First-principles data

| crystal | symmetry | theory | E_hull [meV atom⁻¹] | E_coh [eV per atom] | theoretical density [g/cm³] | formation energy with SOC [eV per atom] |
|---|---|---|---|---|---|---|
| LaBi2O4I | P4/mmm | r²SCAN | 0.0 | 4.69 | 7.89 | -1.939 |